tetragonal In2CrCl4 (space group #139) was studied in r²SCAN+U+rVV10, where its magnetisation equals 0.25 T and its spin polarisation at Fermi level equals 100 %. the AgLaOS(001) [P4/nmm]/SnO2(110) [P42/mnm] interface was studied in r²SCAN+rVV10 with HSE06 band edges, where its valence offset (film less substrate) equals 2.83 eV and its conduction offset (film less substrate) equals 2.37 eV. Within DFT (r2SCAN), trigonal Ga2PAs (space group #164) is found to have a volume of 18.1 Å³/atom. trigonal NiAuSb2 (space group #164) was studied in DFT (r2SCAN), where its interband ε2 (3 eV) equals 14 and its interband ε2 (5 eV) equals 6.0. Within r²SCAN+U, rhombohedral Cd4CrPaO8 (space group #160) is found to have an energy above hull of 225 meV/atom, a density of 7.28 g/cm³ and a formation energy with spin-orbit coupling of -1.982 eV/atom. Cs2Li2PaSe4 (space group C2/m) was studied in r²SCAN+rVV10, where its band centre from the valence band top (filled shells, Se 4p) equals -2.81 eV. Within r²SCAN + SOC, C19H12ClF3O3 (space group P-1) is found to have a valence spin splitting of 0.00 meV, a valence spin splitting coefficient α of 0.00 eV Å, a conduction spin splitting of 0.00 meV and a conduction spin splitting coefficient α of 0.00 eV Å. orthorhombic ZnScCrS4 (space group #74) was studied in DFT (r2SCAN), where its rms displacement along one axis at 298 K (Zn) equals 0.095 Å, its rms displacement along one axis at 298 K (Sc) equals 0.090 Å, its rms displacement along one axis at 298 K (Cr) equals 0.078 Å and its rms displacement along one axis at 298 K (S) equals 0.083 Å. Within DFT (r2SCAN), hexagonal Sc2SbP (space group #194) is found to have a formation energy of -1.38 eV/atom. rhombohedral AgMnSe2 (space group #160) was studied in hybrid DFT (HSE06), where its calculated gap of one spin equals 2.30 eV. The (100) surface of HfV2O7 (space group Pa-3) (on: cation) was studied in DFT (r2SCAN), where its adsorption energy of H2O on a metal or metalloid ion equals -1.08 eV, its adsorption energy of NH3 on a metal or metalloid ion equals -1.42 eV and its adsorption energy of H2O on a metal or metalloid ion less that of NH3 equals 0.33 eV. monoclinic Rb4H2O2BrCl (space group #6) was studied in DFT (PBEsol), where its lowest optical phonon at the zone centre (negative if imaginary) equals 36.56 cm⁻¹, its mean electronic relative permittivity equals 2.549 and its long-wavelength refractive index (mean over directions) equals 1.596. Within r²SCAN+U, cubic YCu3Rh4O12 (space group #204) is found to have a field gradient Vzz (Y) of 0.00 ×10²¹ V/m², a field gradient Vzz (Cu) of -6.29 ×10²¹ V/m², a field gradient's asymmetry (Cu) of 0.57, a quadrupole coupling size (Cu) of 33.4 MHz, a highest NQR line (Cu) of 17.6 MHz and a field gradient Vzz (Rh) of 8.13 ×10²¹ V/m². Within DFT (r2SCAN), trigonal ScZr3C2Te2 (space group #156) is found to have a shear modulus of 91.4 GPa, a Young's modulus of 223 GPa, a Poisson ratio of 0.22, a density of 6.82 g/cm³, a hydrostatic bulk modulus of 132 GPa and a universal anisotropy index of 0.05. Within DFT (PBEsol), vanadium-site niobium in spinel Mg2VO4 (substituted fraction x = 1/4) is found to have a density of states within about 0.4 eV of the Fermi level of 0.296 states/eV per atom, a spin polarisation near the Fermi level of 96.73 %, a net spin moment of the cell of 4 μB and a largest spin moment on one atom of 1.053 μB. Si on B's site in Mg3BN3 (space group P63/mmc) was studied in DD-RSH-CAM, where its transition level above valence band (+1/0) equals 1.17 eV, its transition level below conduction band (+1/0) equals 2.37 eV, its transition level above valence band (0/-1) equals 2.27 eV and its transition level below conduction band (0/-1) equals 1.27 eV. tetragonal USb2 (space group #129) was studied in DFT (PBEsol) (remark: not the ground state), where its density of states within about 0.2 eV of the Fermi level equals 2.628 states/eV per atom, its spin polarisation near the Fermi level equals 82.69 %, its shear modulus (Hill average) equals 37.60 GPa, its Young's modulus (Hill average) equals 98.22 GPa, its elastic constant C11 equals 129.0 GPa and its elastic constant C12 equals 97.64 GPa. trigonal MnNiTe2O8 (space group #164) was studied in DFT (PBEsol), where its formation energy equals -0.94 eV/atom. BaAgGaF6 (space group P312) was studied in DFT (r2SCAN), where its electrons per atom (filled shells, Ag 4d) equals 10, its band centre from the valence band top (filled shells, Ag 4d) equals -0.64 eV, its electrons per atom (filled shells, Ba 5p) equals 5.9, its band centre from the valence band top (filled shells, Ba 5p) equals -10.96 eV, its electrons per atom (filled shells, Ga 4s) equals 0.4 and its band centre from the valence band top (filled shells, Ga 4s) equals -6.89 eV. Sn6SbSe3S2 (space group C2/m) was studied in r²SCAN+rVV10, where its mean Bader charge (Sn) equals 0.88 e, its mean Bader charge (Sb) equals -0.57 e, its mean Bader charge (Se) equals -0.88 e and its mean Bader charge (S) equals -1.03 e. Within DFT (r2SCAN), Ge substituting for As (site 1 of 2) in Ga2Al2As3Sb (space group Cmm2) (1 in 12) is found to have a lattice constant a of 8.200 Å, a lattice constant b of 8.207 Å, a lattice constant c of 5.796 Å, a mean distance from the doped site to its 4 nearest neighbours of 2.454 Å and a change in volume per atom of 0.144 %. TaNi (space group Pmma) was studied in AM05, where its density of states within about 0.4 eV of the Fermi level equals 0.953 states/eV per atom. Within DFT (r2SCAN), MgBeSe2 (space group Cm) is found to have a bulk modulus of 62 GPa. Within DFT (r2SCAN), monoclinic CuZn2WO6 (space group #14) is found to have a mean electron effective mass of 4.20 m_e. Y2ZnPd3 (space group R-3m) was studied in PET-OMat-S (machine-learned potential) (remark: without LO-TO splitting), where its highest zone-center phonon frequency equals 243 cm-1. A neutral zinc vacancy in monoclinic MgZnSe2 (space group #8) (under Zn-rich growth conditions, 2a site at x = 0.75, y = 0, z = 0.25) was studied in r²SCAN+rVV10, where its change of net moment equals 0.0 μB. orthorhombic SrIn (space group #43) was studied in DFT (r2SCAN), where its elastic constant (C11) equals 60.1 GPa, its elastic constant (C12) equals 20.2 GPa, its elastic constant (C13) equals 18.0 GPa, its elastic constant (C22) equals 60.3 GPa, its elastic constant (C23) equals 13.0 GPa and its elastic constant (C33) equals 47.5 GPa. Within r²SCAN+rVV10, monoclinic Ca6Te5Se(010) surface (space group #12) (Ca2Te2 termination above Ca2TeSe) is found to have an outer atoms move out from slab middle (Ca) of -0.21 Å and an outer atoms move out from slab middle (Te) of 0.08 Å. The (111) surface of Sc2CuAu (space group Fm-3m) (ending in half a plane of Cu over Sc) was studied in DFT (r2SCAN), where its outer atoms move out from slab middle (Cu) equals -0.50 Å. Within DFT (r2SCAN), orthorhombic PtGeTe (space group #29) is found to have an electrons per atom (filled shells, Pt 5d) of 8.9, a band centre from the valence band top (filled shells, Pt 5d) of -3.83 eV, an electrons per atom (filled shells, Ge 4s) of 1.6, a band centre from the valence band top (filled shells, Ge 4s) of -8.35 eV, an electrons per atom (filled shells, Ge 4p) of 2.6 and a band centre from the valence band top (filled shells, Ge 4p) of -3.41 eV. Within r²SCAN+U, triclinic Cu2V3(P5TeO20)(PO4) (space group #1) is found to have an electrons per atom (filled shells, O 2p) of 5.0, a band centre from the valence band top (filled shells, O 2p) of -4.57 eV, an electrons per atom (filled shells, Te 5s) of 1.6, a band centre from the valence band top (filled shells, Te 5s) of -10.04 eV, an electrons per atom (filled shells, Te 5p) of 1.7 and a band centre from the valence band top (filled shells, Te 5p) of -7.13 eV. Within r²SCAN + SOC, orthorhombic Mg3(AsO4)2 (space group #64) is found to have a r2SCAN gap with the coupling of 3.84 eV.